{"compound": "Ti6NiPd5", "space_group": "C2/m", "method": "r²SCAN", "ω_p [eV]": 3.93, "RMS Fermi velocity [×10⁵ m/s]": 3.38, "ρ_0λ product [×10⁻¹⁶ Ω m²]": 11.5, "minimum unscreened plasma frequency [eV]": 3.43, "Drude plasma energy (maximum over directions) [eV]": 4.20, "resistivity scaling figure of merit ρλ for the best axis [×10⁻¹⁶ Ω m²]": 9.88}
{"compound": "Ac2NiO4", "space_group": "I4/mmm", "method": "r2SCAN+U", "distance to the convex hull [meV per atom]": 0.0, "theoretical density [g/cm³]": 9.38, "formation energy per atom including spin-orbit coupling [eV/atom]": -3.004}
{"compound": "Ba3FeTa2O9", "space_group": "P-3m1", "system": "+1.5% biaxial strain in the (0001) plane", "method": "r²SCAN", "total magnetic moment per atom [μB per atom]": 0.27}
{"compound": "Ag2HgSiTe4", "space_group": "I-42m", "method": "GW (G0W0@HSE06)", "calculated E_gap [eV]": 0.88}
{"compound": "HfMo2", "space_group": "P63/mmc", "method": "r²SCAN", "reflectance (λ = 450 nm) [%]": 61, "reflectance (λ = 550 nm) [%]": 64, "reflectance (λ = 633 nm) [%]": 66, "reflectance (λ = 650 nm) [%]": 66}
{"compound": "Y2HfTaZn12", "space_group": "P-6m2", "method": "MACE-MPA-0 (machine-learned potential)", "bulk modulus [GPa]": 81}
{"compound": "Ti8C5(0001) (R-3m) on top of SrSn(010) (Cmcm)", "method": "r2SCAN+rVV10", "work of separation per unit area [J/m^2]": 1.73, "shortest interfacial contact distance [angstrom]": 2.20, "work function of Ti8C5 minus that of SrSn [eV]": 3.12}
{"compound": "Ga4Sb3As", "space_group": "P-43m", "system": "As on Ga's site", "method": "r2SCAN+rVV10 with HSE06 band edges", "remark": "further charges may be stable", "donor level (+/0) above E_v [eV]": 0.29, "donor ionization energy (+/0) [eV]": 0.18}
{"compound": "2H-aluminum nitride", "system": "+4.5% shear strain between [1-100] and [11-20]", "method": "PBEsol+D3", "E_strained − E_unstrained [meV per atom]": 7.989, "shearing stress (τ) [GPa]": 5.456}
{"compound": "Ti3MnRh2Al3", "space_group": "P-62m", "method": "r²SCAN", "C_abs/V of a small sphere in water (400–700 nm) [μm²/μm³]": 9.8, "C_abs/V of a small sphere in water (700–1350 nm) [μm²/μm³]": 3.4}
{"compound": "Li8Mn3Si4O15", "space_group": "P21", "method": "r2SCAN+U", "shear elastic modulus [GPa]": 48, "tensile modulus [GPa]": 122}
{"compound": "Hf2CoCu", "space_group": "P21/m", "method": "r²SCAN", "second-order elastic constant C44 [GPa]": 74.8, "second-order elastic constant C55 [GPa]": 31.1, "second-order elastic constant C66 [GPa]": 79.5, "second-order elastic constant C15 [GPa]": 13.5, "second-order elastic constant C25 [GPa]": 4.4, "second-order elastic constant C35 [GPa]": -7.0}
{"compound": "gallium(III) oxide (Ga2O3)", "space_group": "R3m", "system": "-1% biaxial strain in the (0001) plane", "experiment": "unstrained Ga2O3 (β, C2/m): smallest direct gap 4.9 eV (ARPES)", "method": "AM05", "calculated smallest direct gap [eV]": 2.176}
{"compound": "CsTl2UBr6", "space_group": "P21/c", "method": "r2SCAN+U", "Cs 5p PDOS per atom integrated over occupied states": 6.0, "band center ε_5p − E_VBM of occupied Cs states [eV]": -8.95, "Tl 6s PDOS per atom integrated over occupied states": 2.0, "band center ε_6s − E_VBM of occupied Tl states [eV]": -5.30, "Tl 6p PDOS per atom integrated over occupied states": 0.7, "U 6d PDOS per atom integrated over occupied states": 1.7}
{"compound": "Bi(SO4)F", "space_group": "Pnma", "method": "r2SCAN + SOC", "spin-orbit-induced spin splitting in the valence band [meV]": 0.00, "linear-in-k valence-band spin-splitting parameter [eV Å]": 0.00, "conduction-electron spin splitting [meV]": 0.00, "conduction-band spin-splitting coefficient α [eV Å]": 0.00}
{"compound": "V5Al2C3", "space_group": "R-3m", "method": "r²SCAN", "avg. on-site spring constant k of V [N/m]": 286, "avg. on-site spring constant k of Al [N/m]": 125, "avg. on-site spring constant k of C [N/m]": 303}